First-principles data

Crystal & Space group & Theory & Reflectivity at 450 nm [%] & Reflectivity at 550 nm [%] & Reflectivity at 633 nm [%] & Reflectivity at 650 nm [%] \\
\hline
hexagonal Ca2Rh3Ir & P63/mmc & DFT (r2SCAN) & 55 & 58 & 61 & 62 \\
VW4Mo3 & Immm & DFT (r2SCAN) & 56 & 55 & 60 & 60 \\
cubic Fe2GaSi & Pm-3m & DFT (r2SCAN) & 41 & 51 & 52 & 51 \\
orthorhombic Sc3Ag & Immm & DFT (r2SCAN) & 45 & 52 & 51 & 50 \\